DFT results

Formula  Space group  Case  Method  Remark  Theoretical smallest direct gap [eV]
tin disulfide  -  freestanding sheet  MS2  -  2.307
ZrSnO<sub>4</sub>  No. 119  -  HSE06  -  5.258
Li<sub>3</sub>BiO<sub>4</sub>  No. 217  -  evGW0@r²SCAN  -  3.712
In<sub>2</sub>SnI<sub>4</sub>  No. 12  under 1 GPa pressure  r²SCANh+SOC  -  1.291
Ga2BPAs2  Imm2  +2% biaxial strain in the (001) plane  evGW0@r²SCAN  -  1.376
Cd<sub>2</sub>SSe  No. 160  biaxially strained by -3% in the (0001) plane  GLLB-SC  -  1.493
scheelite-type RbO<sub>4</sub>I  -  -  HSE06  doubtful: two programs disagree under PBEsol  4.741
triclinic RbSnAlF6  P1, no. 1  -  SG4  -  4.897